Computed values

formula & space group & theory & remark & net magnetic moment [μB/formula unit] \\
\hline
tetragonal Ta$_3$ZrC$_4$ & I4/mmm & r²SCAN & - & 0.00 \\
double perovskite RuLuBa$_2$O$_6$ & - & HSE06 & other calculations of this phase find no net moment & 3.0 \\
FePd & R-3m & GGA-PBE & - & 3.15 \\
orthorhombic PdPtFe$_2$ & Cmmm & MS0 & - & 6.90 \\
Ba5NiCu4 & Cmcm & r²SCAN & - & 0.00 \\
rhombohedral Mn$_2$NiZnO$_6$ & R3 & r2SCAN+U & - & 4.0 \\
CsNbMoN4 & F-43m & r²SCAN & - & 0.00 \\
tetragonal dicesium oxide & P4/nmm & GGA-PBE & - & 0.00 \\
SmLa & Pm-3m & GGA-PBEsol & another spin order may be lower & 6.90 \\
hexagonal CuLi & P6/mmm & r²SCAN & - & 0.00 \\
monoclinic Mo$_2$Ca$_3$O$_7$ & Cc & r2SCAN+U+rVV10 & - & 0.00 \\
CaCo11O16 & P-4m2 & PBE+U & another spin order may be lower & 3.00 \\